Simulation summary

DFT-LDA predicts that orthorhombic Mg2Co3Ni3C2 (magnesium cobalt nickel carbide) (#47) has a conventional cell volume (Z = 1) of 102.5 Å³.
PBE+U gives γ-FeLiO2 a conventional cell volume of 148.8 Å³, a number of formula units Z of 4 and a volume per atom of 9.300 Å³.
DFT (r2SCAN) gives tetragonal Mn-Ni-Pd-Cu compound Mn2Ni2PdCu (#107) a conventional cell volume (Z = 4) of 306.9 Å³ and a volume per atom of 12.79 Å³.
DFT (r2SCAN) predicts that orthorhombic Sc-Mg-Ga compound ScMgGa (#63) has a conventional cell volume of 256.7 Å³ and a number of formula units Z of 4.
DFT (r2SCAN) predicts that monoclinic CaScO5As (#15) has a conventional cell volume of 416.0 Å³, a number of formula units Z of 4 and a volume per atom of 13.00 Å³.
hybrid DFT (HSE06) predicts that hexagonal FrYTe2 (francium yttrium telluride) (#194) has a conventional cell volume (Z = 2) of 322.4 Å³ and a volume per atom of 40.31 Å³.
revPBE+D3(BJ) gives tetragonal AgO4I (#121) a conventional cell volume of 199.7 Å³ and a number of formula units Z of 2.
r2SCAN+D3(BJ) gives tetragonal CuAuSb2Se4 (#82) a conventional cell volume of 448.7 Å³ and a number of atoms in the cell of 16.
PET-MAD-S 1.6 (machine-learned potential) gives trigonal ordered Na0.5Li0.5VO2 (#164) a conventional cell volume of 70.18 Å³, a number of atoms in the cell of 8 and a volume per atom of 8.773 Å³.
DFT (r2SCAN) predicts that GdSc2N3 (P-3m1) has a conventional cell volume of 76.02 Å³ and a number of formula units Z of 1.
DFT (r2SCAN) gives Ti5As3 (P63/mcm) a conventional cell volume (16 atoms) of 253.8 Å³.
revTPSS gives NaClO3 (P213) a conventional cell volume (Z = 4) of 297.0 Å³.
SevenNet-0 (machine-learned potential) predicts that tetragonal Fe3Al2Si (iron aluminum silicide) (#123) has a conventional cell volume of 68.80 Å³ and a number of formula units Z of 1.
revPBE predicts that rock-salt HfC has a conventional cell volume of 101.7 Å³ and a number of formula units Z of 4.
MACE-MPA-0 (machine-learned potential) gives orthorhombic Cu3Sr2S2O3 (#44) a conventional cell volume (20 atoms) of 321.2 Å³ and a volume per atom of 16.06 Å³.
r2SCAN+rVV10 gives monoclinic PtGeSe4 (#12) a conventional cell volume of 266.8 Å³, a number of atoms in the cell of 12 and a volume per atom of 22.23 Å³.
hybrid DFT (HSE06) gives Mg2Pt10As3P (C2) (remark: doubtful: it relaxed to a cell whose proportions differ from the given one's by over 8%) a conventional cell volume of 528.7 Å³ and a number of formula units Z of 2.
PET-MAD-S 1.6 (machine-learned potential) gives Re (Fm-3m) a conventional cell volume of 58.95 Å³ and a number of atoms in the cell of 4.
DFT (r2SCAN) predicts that tetragonal Pd-Au-In compound Pd2AuIn (#139) has a conventional cell volume of 133.3 Å³, a number of formula units Z of 2 and a volume per atom of 16.66 Å³.
WC gives tetragonal CdK2Cl2Br2 (#139) a conventional cell volume of 443.5 Å³ and a number of formula units Z of 2.
DFT (PBE) predicts that wurtzite GaN (P63mc) has a conventional cell volume of 47.57 Å³ and a number of formula units Z of 2.
PET-OMat-S (machine-learned potential) gives Ni2Ga2Sn (P-3m1) a conventional cell volume (5 atoms) of 78.74 Å³.
DFT (r2SCAN) predicts that N-Nb2O5 (C2/m) has a conventional cell volume of 1584 Å³, a number of formula units Z of 16 and a volume per atom of 14.14 Å³.
DFT (PBEsol) gives erlichmanite (OsS2) a conventional cell volume (Z = 4) of 176.4 Å³.